Computed values

bilayer LaI3 by r2SCAN+rVV10 (remark: this method failed a lab check: normal stiffness) → layer-breathing force constant per unit area (Kz) 34.9 GPa/nm
FeB-type HfSi (Pnma) by DFT-r2SCAN → spectral reflectance R(λ) at 450 nm 43 %, spectral reflectance R(λ) at 550 nm 49 %, spectral reflectance R(λ) at 633 nm 53 %, spectral reflectance R(λ) at 650 nm 54 %
NaSnAs (P3m1) by PBEsol on HSE06 bands with spin–orbit coupling → direction-averaged μe at 300 K 252.7 cm²/Vs, in-plane (basal) electron mobility at 300 K 286.9 cm²/Vs, electron mobility along the c axis at 300 K 184.2 cm²/Vs, hole mobility μh at 300 K (averaged over directions) 51.36 cm²/Vs, 300 K ab-plane hole mobility μh 10.37 cm²/Vs, μh,c (300 K) 133.3 cm²/Vs
OsSbSe (P21/c), electrons by r2SCAN with spin–orbit coupling (remark: The undoped crystal's own electrons and holes change the coefficient by 10 μV/K or more up to 10¹⁸ per cm³ at 900 K, and the second set's often at heavier doping and lower temperature too. Those values hang on the gap, and on giving electrons and holes the same relaxation time. r2SCAN usually makes a gap too narrow. HSE06 gives these bands a gap of 1.63 eV) → S at carrier concentration 1e+18 cm⁻³ and T = 600 K -776 μV K⁻¹, S at carrier concentration 1e+19 cm⁻³ and T = 600 K -578 μV K⁻¹, S at carrier concentration 1e+20 cm⁻³ and T = 600 K -382 μV K⁻¹, S at carrier concentration 1e+21 cm⁻³ and T = 600 K -191 μV K⁻¹